Calculated properties

Task: estimate the r2SCAN+rVV10 result for the 2D heterostructure BiTeBr/HfS3.
Answer: binding energy per unit area 12.3 meV/Å^2, interlayer distance 3.39 Å and interface dipole 0.0107 eV

Task: estimate the r2SCAN+rVV10 result for PuSrRbCl6 (P-31c).
Answer: energy above hull (E_hull) 77 meV/atom, energy of cohesion 4.15 eV atom⁻¹, density ρ 3.37 g/cm3 and formation enthalpy with spin-orbit coupling -2.544 eV atom⁻¹

Q: What does r2SCAN+U give for VCrF6 (R-3) (calculated at 300 K)?
A: The upper cut-off frequency enclosing 50% of the integrated spectral thermal conductivity κ(ω) for 100 nm grains is 103 1/cm and the upper cut-off frequency enclosing 90% of the integrated spectral thermal conductivity κ(ω) for 100 nm grains is 335 1/cm.

Q: What does r2SCAN+rVV10 give for La6SiSb2Se3 (C2/m)?
A: The volume-normalised absorption cross-section of a small spherical particle in water over 400–700 nm is 12 μm²/μm³ and the volume-normalised absorption cross-section of a small spherical particle in water over 700–1350 nm is 9.2 μm²/μm³.

Q: What does HSE06 give for RuMnTiSb (F-43m)?
A: The optical dielectric constant is 19.3, the index of refraction (n) is 4.40, the birefringence Δn is 0.000, the below-bandgap Fresnel reflectance is 0.396 and the αel is 11.9 Å³ per formula unit.

Q: What does HSE06 give for the (0 1 1) C12H8Ca2O6 surface (P21/c) (HO (out of CHO) termination above H (out of CH), Ca, O, HO, H and O, from the bulk band edges)?
A: The conduction band minimum below the vacuum level is 2.72 eV.

Q: What does r2SCAN+rVV10 give for GaCd2AgSe2S2 (Cm)?
A: The volume per atom is 24.6 Å^3/atom.

Q: What does r2SCAN with spin–orbit coupling give for CuYCaTe3 (P21/m) (remark: The undoped crystal's own electrons and holes change the coefficient by 10 μV/K or more up to 10¹⁸ per cm³ at 600 K and up to 10¹⁹ at 900 K, and the second set's often at heavier doping and lower temperature too. Those values, of which some even have their sign reversed, hang on the gap, and on giving electrons and holes the same relaxation time. r2SCAN usually makes a gap too narrow. HSE06 gives these bands a gap of 0.92 eV)?
A: The undoped Seebeck coefficient along the third-best conducting direction at room temperature is 791 μV K⁻¹, the undoped Seebeck coefficient along the third-best conducting direction at 600 K is 526 μV K⁻¹ and the undoped Seebeck coefficient along the third-best conducting direction at 900 K is 454 μV K⁻¹.

Task: estimate the r²SCAN result for Nb3ZrC2P2 (P3m1).
Answer: near-Fermi-level density of states (DOS, window half-width ≈ 0.2 eV) 0.244 states/eV per atom

Task: estimate the r²SCAN result for La3Cu2Zn2P4 (P-3m1).
Answer: absolute value of the nuclear quadrupole coupling constant of zinc 3.51 MHz and highest-frequency Zn NQR line 1.05 MHz

Q: What does HSE06 give for TaWN2 (Pc)?
A: The calculated bandgap energy is 0.00 eV.

Task: estimate the r²SCAN result for CuCo3MnZr (R3m).
Answer: near-Fermi-level density of states (DOS, window half-width ≈ 0.4 eV) 0.640 states/eV per atom, degree of spin polarisation around EF -43.64 % and largest local magnetic moment (spin contribution) 3.276 μ_B

Q: What does r2SCAN+U give for Ba2YFeO5 (P21/c)?
A: The phonon contribution to the Helmholtz free energy (T = 50 K) is 50 meV/atom, the phonon contribution to the Helmholtz free energy (T = 100 K) is 47 meV/atom, the phonon contribution to the Helmholtz free energy (T = 200 K) is 32 meV/atom, the phonon contribution to the Helmholtz free energy (T = 298 K) is 9 meV/atom, the phonon contribution to the Helmholtz free energy (T = 600 K) is -102 meV/atom and the phonon contribution to the Helmholtz free energy (T = 1000 K) is -306 meV/atom.

Q: What does HSE12s give for the (11-20) PdCo surface (P-6m2) (5.3 Å thick film) (remark: doubtful: it includes the strain energy of another functional's geometry)?
A: The γ_surf is 1.24 J/m^2.

Task: estimate the r²SCAN result for Ca2RhCu (P21/m).
Answer: zz component of the Rh electric-field-gradient tensor in its principal axis system 4.13 ×10²¹ V/m², Rh-site field-gradient asymmetry parameter 0.20, zz component of the Cu electric-field-gradient tensor in its principal axis system -3.95 ×10²¹ V/m², Cu-site field-gradient asymmetry parameter 0.65, absolute value of the nuclear quadrupole coupling constant of copper 21.0 MHz and highest-frequency Cu NQR line 11.2 MHz

Q: What does r²SCAN give for Ni2MgLa (Pnma)?
A: The volume-normalised absorption cross-section of a small spherical particle in water over 400–700 nm is 16 μm²/μm³ and the volume-normalised absorption cross-section of a small spherical particle in water over 700–1350 nm is 4.5 μm²/μm³.

Q: What does r2SCAN with spin–orbit coupling give for electrons in SnGeTe2 (R3m) (remark: The undoped crystal's own electrons and holes change the coefficient by 10 μV/K or more up to 10²⁰ per cm³ at 300 K, up to 10²⁰ at 600 K and up to 10²⁰ at 900 K, and the second set's often at heavier doping and lower temperature too. Those values hang on the overlap, and on giving electrons and holes the same relaxation time. r2SCAN can close a real gap. HSE06 gives these bands a gap of 0.05 eV)?
A: The largest ratio of power factor to scattering time at room temperature is 23 ×10¹⁰ W/(m K² s), the largest ratio of power factor to scattering time at 600 K is 68 ×10¹⁰ W/(m K² s) and the largest ratio of power factor to scattering time at 900 K is 110 ×10¹⁰ W/(m K² s).

Q: What does r²SCAN give for InAgSc (P-6m2)?
A: The ωp is 4.51 eV, the r.m.s. Fermi speed is 5.19 ×10⁵ m/s, the ρλ is 13.9 ×10⁻¹⁶ Ω m², the ωp,min is 3.71 eV, the maximum plasma frequency is 5.78 eV and the ρλ along the most favorable axis is 9.07 ×10⁻¹⁶ Ω m².

Q: What does r2SCAN+rVV10 give for HgMg3Br8 (R-3m)?
A: The energy spacing of the two uppermost valence bands is 0.00 eV.

Q: What does r²SCAN give for Rh2RuTi3 (P4/mmm)?
A: The average partial charge on titanium by Bader partitioning is 1.45 e, the average partial charge on ruthenium by Bader partitioning is -1.46 e and the average partial charge on rhodium by Bader partitioning is -1.45 e.

Q: What does r2SCAN+rVV10 give for C10H10N2O2 (P21/c)?
A: The electron density-of-states effective mass is 11 m_e, the effective DOS Nc (T = 300 K) is 9.3e+20 cm⁻³, the energy difference between the first and second conduction bands is 0.00 eV, the valence-band hole effective mass is 32 m_e, the valence band DOS mass is 22 m_e and the effective valence band density of states (300 K) is 2.6e+21 cm⁻³.

Q: What does r2SCAN+rVV10 give for a NdOBr(001) [P4/nmm]/Zn2SnO4(010) [Imma] [spinel (110)] stack?
A: The work of separation (WoS) is 0.34 J/m^2, the minimum interfacial distance is 3.06 Å and the interface dipole is -0.81 eV.

Task: estimate the r²SCAN result for Al6Ti7 (R-3m).
Answer: bare Drude plasma energy 2.09 eV, lowest unscreened intraband plasma energy over electric-field directions 1.68 eV, lowest-energy plasmon 16.63 eV, −ε1/ε2 at 633 nm 0.19, solar absorptance of an opaque sample 41 % and daylight transmission at 10 nm thickness 23 %

Q: What does r²SCAN give for Ga2RhNi (P4/mmm)?
A: The ωp is 6.40 eV, the r.m.s. Fermi speed is 7.77 ×10⁵ m/s, the ρλ is 10.2 ×10⁻¹⁶ Ω m², the ωp,min is 5.28 eV, the maximum plasma frequency is 8.19 eV and the ρλ along the most favorable axis is 6.32 ×10⁻¹⁶ Ω m².